compound  space group  system  method  result
CdMgGe₂P₄  I4̄  -  r2SCANh  heat of formation -0.30 eV/atom
U₂AgK₃S₆  C2/m  -  r2SCAN+rVV10  m(U) 1.93 μ_B
La₂SbS₅Br  Pnma  -  HSE06  calculated electronic band gap 2.12 eV
RuNi₅La₄  C2/m  double counting: fixed, bands: r2scan, kelvin: 600  r2SCAN+DMFT at 600 K with a fixed double counting  relative DMFT spectral weight of the magnetic ions at the poorer gap edge (taken as 0 for no gap or a gap set by a wide band) 0.00 %
HfSi (001) [Pnma] on ZrGe (001) [Pnma]  -  -  r2SCAN+rVV10  work of separation 3.78 J/m2; shortest nearest-neighbor distance across the interface 2.59 angstrom; contact potential difference Φ(film) − Φ(substrate) -0.0253 eV
NbAsS  Immm  -3% [001] uniaxial strain  PBEsol  frequency of the lowest Γ-point optical mode (negative values denote imaginary frequencies) -76.45 cm⁻¹
La2CuSi3  Imm2  -  r2SCAN  NN Cu–Si separation 2.35 angstrom; shortest Si–Si bond length 2.38 angstrom; NN La–Cu separation 3.16 angstrom; NN La–Si separation 3.16 angstrom
V₂HfCaO₈  I4̄m2  -  MGGAC  calculated direct gap E_g,dir 3.173 eV